Calculated properties

tetragonal LaLu2In (space group #123) by vdW-DF → volume of the unit cell 122.9 Å³, number of formula units Z 1